First-principles data

Zr2FePtSb2 [I-42d]
functional: HSE06 + spin-orbit coupling
intrinsic S at T = 900 K (DOS scattering model): -106 uV/K

CuMg2InSe4 [Cm]
functional: HSE06 + spin-orbit coupling
intrinsic S at T = 600 K (DOS scattering model): -835 uV/K
intrinsic S at T = 900 K (DOS scattering model): -550 uV/K